Simulation summary

ScRh6Ge4 (P-6m2) by r²SCAN → e-ph-limited resistivity at 300 K, minimised over current direction 28.41 uOhm cm
Si3Zr2 (Pmmn), spin-orbit: if heavy by r²SCAN → e-ph-limited resistivity at 300 K, minimised over current direction 16.55 uOhm cm, electrical resistivity anisotropy ratio (max/min) 2.58, r2SCAN Ziman electron-phonon resistivity at 77 K, SOC-corrected where applicable 1.94 uOhm cm, phonon-limited TCR at 300 K (r2SCAN, including any SOC correction) 0.404 % per K, τ_Drude (300 K, r2SCAN, SOC-corrected where applicable) 15.8 fs, plasma frequency (r2SCAN, with any SOC correction) 3.78 eV